Computed values

Sn4S7Se (R3m), at 1.5 GPa / r2SCAN / a 7.370 Å / unit-cell parameter c 17.87 Å / crystal density 4.610 g/cm³ / mean NN distance 2.576 Å / shortest bond length from Se to its first coordination sphere 2.677 Å / first-shell Se bond distance (max.) 2.677 Å
ordered RbNaPSe3 (C2/m) / r²SCAN+rVV10 / electron density-of-states effective mass 0.97 mₑ / N_c at 300 K 2.4e+19 cm^-3 / splitting between the lowest and second-lowest conduction bands 0.40 eV / effective mass of a hole (m*_h) 1.8 mₑ / m_dh* 3.8 mₑ / effective density of states for holes at T = 300 K 1.8e+20 cm^-3
cubic germanium telluride, mobile holes (h⁺) / r²SCAN+SOC (remark: The undoped crystal's own electrons and holes change the coefficient by 10 μV/K or more up to 10¹⁸ per cm³ at 300 K, up to 10¹⁹ at 600 K and up to 10²⁰ at 900 K, and the second set's often at heavier doping and lower temperature too. Those values hang on the gap, and on giving electrons and holes the same relaxation time. r2SCAN can close a real gap. HSE06 gives these bands a gap of 0.29 eV) / (S²σ/τ)_max at T = 300 K subject to abs(S) ≥ 100 μV/K 56 ×10¹⁰ W/(m K² s)
O10Se3Y2 (C2/c) / G₀W₀@r²SCAN / minimum direct gap from r²SCAN-based G₀W₀ 7.18 eV / direct QP gap minus fundamental QP gap (G_0W_0 from r2SCAN) 0.06 eV
GaLiPdPt (I-4m2) / r2SCAN / reflectance at 450 nm 54 % / reflectance at 550 nm 61 % / reflectance at 633 nm 66 % / reflectance at 650 nm 66 %
Ca3S2Se (P-3m1) / PBEsol / computed electronic band gap 1.93 eV
As2BaO8Zr (C2/m) / r2SCAN / high-frequency dielectric constant 3.09 / index of refraction (n) 1.76 / optical anisotropy Δn 0.015 / normal-incidence reflectivity from ε_∞ 0.076 / electronic dipole polarizability 18.9 Å³ per formula unit / highest polar longitudinal optical phonon frequency 958 cm-1
AlGeLiTe4 (I-4) / r²SCAN+rVV10 / crystal density 4.72 g/cm³ / formation energy ΔE_cp relative to the most competing phases 17 meV per atom / E_coh 3.25 eV per atom
Ga3Ir2Sr4 (C2/m) / r2SCAN / shear modulus G 24.3 GPa / Young's modulus 61.6 GPa / Poisson ratio (ν) 0.27 / crystal density 6.53 g/cm³ / bulk modulus of elasticity 42.9 GPa / universal anisotropy index A^U 0.83
Al2Ga2Nd (I4/mmm) / r2SCAN / shear modulus G 31.2 GPa / Young's modulus 83.1 GPa / Poisson ratio (ν) 0.33 / crystal density 5.72 g/cm³ / bulk modulus of elasticity 81.9 GPa / universal anisotropy index A^U 0.58
Ga3Ru2Sr (Cmcm) / r2SCAN / absorption cross section per particle volume (C_abs/V) for a small sphere immersed in water, 400 to 700 nm 28 μm²/μm³ / absorption cross section per particle volume (C_abs/V) for a small sphere immersed in water, 700 to 1350 nm 6.0 μm²/μm³
BaO6SrTeZn (Cm) / r²SCAN+D4 (remark: doubtful) / hole effective mass (harmonic mean over directions) 1.301 mₑ
EuH4NO8S2 (P2_1/c) / r²SCAN+rVV10 / m(Eu) 6.01 μB
Ba2GeAs2 (P21/c), electrons / r²SCAN+SOC (remark: The undoped crystal's own electrons and holes change the coefficient by 10 μV/K or more up to 10¹⁸ per cm³ at 600 K and up to 10¹⁹ at 900 K, and the second set's often at heavier doping and lower temperature too. Those values hang on the gap, and on giving electrons and holes the same relaxation time. r2SCAN usually makes a gap too narrow. HSE06 gives these bands a gap of 0.91 eV) / Seebeck coefficient S at T = 600 K and doping concentration 1e+18 cm⁻³ -602 μV K⁻¹ / Seebeck coefficient S at T = 600 K and doping concentration 1e+19 cm⁻³ -428 μV K⁻¹ / Seebeck coefficient S at T = 600 K and doping concentration 1e+20 cm⁻³ -232 μV K⁻¹ / Seebeck coefficient S at T = 600 K and doping concentration 1e+21 cm⁻³ -56 μV K⁻¹
β-silicon nitride (P6_3/m), As_i / HSE06 (remark: further charges may be stable) / 0–0 transition energy for electron capture starting from charge state +1 3.02 eV / avg. phonon energy (e⁻ capture at q = +1) 66 meV / 300 K emission peak width (FWHM) for capture of a CBM electron by the +1 charge state 0.73 eV
Ba4OSSe2 (Imma) / r²SCAN+rVV10 / B/G 1.98 / compressional wave velocity 3.92 km s⁻¹ / transverse sound velocity 2.15 km s⁻¹ / Debye velocity 2.40 km s⁻¹ / characteristic Debye temperature Θ 227 K / κ_L,min 0.46 W/(m K)
Ac2NpO5 (C2/c) / r²SCAN+U / valence band edge splitting ΔE_v between spin channels 1.77 eV / spin splitting between the conduction band edges 0.12 eV
V11Fe (C2/m), neutral V vacancy (site 1 of 5), 24-atom cell / optB88-vdW / electronic density of states near the Fermi level (within about 0.4 eV) 1.364 states/eV per atom
O6PdSr3Zn (R-3c), N_O, at the defect's most favorable μ limit / r²SCAN with HSE06 band edges / defect formation energy with E_F halfway between the VBM and CBM 4.20 eV
In0.125Ga0.875As0.8125Sb0.1875/AlAsSb (Sb content 43.75%) heterojunction, (001) orientation, at the in-plane lattice constant of InP / HSE06+SOC / conduction band lineup (AlAs0.5625Sb0.4375 measured from In0.125Ga0.875As0.8125Sb0.1875) 0.617 eV / valence band lineup (In0.125Ga0.875As0.8125Sb0.1875 measured from AlAs0.5625Sb0.4375) 0.351 eV / computed energy gap of In0.125Ga0.875As0.8125Sb0.1875 0.585 eV / computed energy gap of AlAs0.5625Sb0.4375 1.553 eV
LaHPo (P-6m2), La vacancy / r²SCAN with HSE06 band edges / 0–0 transition energy for electron capture starting from charge state +1 1.59 eV / lattice relaxation energy for electron capture by the +1 charge state 1.01 eV
Cl9K2Zr3 (C2/m) / r²SCAN+rVV10 / atomic volume 26.5 Å³/atom
Ir3PdSc4 (P4/mmm) / r2SCAN / bulk modulus 165 GPa
GeNiY (Pnma) / r2SCAN / atomic volume 17.6 Å³/atom